DFT results

orthorhombic SnS (space group No. 63), holes
functional: HSE06 + SOC
thermoelectric power at 900 K and a carrier density of 1e+18 cm⁻³: 698 μV/K
thermoelectric power at 900 K and a carrier density of 1e+19 cm⁻³: 508 μV/K
thermoelectric power at 900 K and a carrier density of 1e+20 cm⁻³: 310 μV/K
thermoelectric power at 900 K and a carrier density of 1e+21 cm⁻³: 122 μV/K

Ag2In2TeSe3 (space group C2)
functional: r2SCAN+rVV10
ρ_calc: 5.80 g/cm³
decomposition energy (negative if stable): 8 meV per atom
atomization energy per atom: 3.23 eV atom⁻¹

tetragonal Al2Ta2Ti (space group No. 127)
functional: SCAN
near-Fermi-level density of states (DOS, window half-width ≈ 0.2 eV): 0.642 states/eV per atom

monoclinic ScSbSe3 (space group No. 11), antimony-on-scandium antisite defect (SbSc), growth conditions most conducive to defect formation
functional: r2SCAN+rVV10 with HSE06 band edges
remark: further charges may be stable
energy of defect formation with the Fermi level at the gap centre: 0.03 eV